DFT results

tetragonal Zn2Pd4Ca in I4/mmm was studied in PBEsol, where its unit cell volume (14 atoms) equals 225.0 Å³.
orthorhombic CuRbSe in Cmcm was studied in r2SCAN+rVV10, where its cell volume equals 420.4 Å³ and its number of atoms in the cell equals 12.
Within PET-OMAD-S (machine-learned potential), orthorhombic Ta2NbV2C5 in Imm2 is found to have a volume of the unit cell (20 atoms) of 202.9 Å³ and a volume per atom of 10.15 Å³.
Within PET-OMat-S (machine-learned potential), trigonal Be2LiNaAs2 in P-3m1 is found to have a cell volume (6 atoms) of 103.6 Å³.
TlScTe2 in R3m was studied in PET-OMat-S (machine-learned potential), where its unit-cell volume (hexagonal axes, Z = 3) equals 388.2 Å³ and its volume per atom equals 32.35 Å³.
Within r2SCAN, Ta3VMo2 in P4/mmm is found to have a volume of the unit cell (Z = 1) of 99.18 Å³ and a volume per atom of 16.53 Å³.
Within PBE, diaoyudaoite (Al11NaO17) is found to have a cell volume of 630.5 Å³ and a number of formula units Z of 2.
Within AM05, B35 FeGe is found to have a unit cell volume (Z = 3) of 82.28 Å³ and a volume per atom of 13.71 Å³.
Within r2SCAN, Mg4InSn3 in Pmmm is found to have a volume of the conventional unit cell (8 atoms) of 186.1 Å³.
Within PBE, Fe3CuN in Pm-3m is found to have a volume of the conventional unit cell (5 atoms) of 54.20 Å³.
Within PET-MAD-S 1.6 (machine-learned potential), trigonal Al2SrH2 in P-3m1 is found to have a unit cell volume of 83.58 Å³ and a number of formula units Z of 1.
Within r2SCAN, rhombohedral RuSr3Se6 in R-3c is found to have a cell volume (hexagonal axes) of 1532 Å³ and a number of atoms in the cell of 60.